{"compound": "TiFe14Ga", "space_group": "Cmmm", "method": "r2SCAN", "net magnetisation [μB per formula unit]": 34.11}
{"compound": "CeIn2", "space_group": "Cmmm", "method": "PBEsol+D3(BJ)", "net magnetisation [μB per formula unit]": 0.00}
{"compound": "Ba23PbMo8O48", "space_group": "P-1", "method": "HSEsol", "net magnetisation [μB per formula unit]": 0.00}
{"compound": "rhombohedral KBiTc₂O₆", "space_group": "R3, no. 146", "method": "r2SCAN", "net magnetisation [μB per formula unit]": 0.00}